DFT results

## Li₂PbO₂ in P2₁2₁2₁
DFT (PBEsol) results
cell volume: 265.7 Å³
number of formula units Z: 4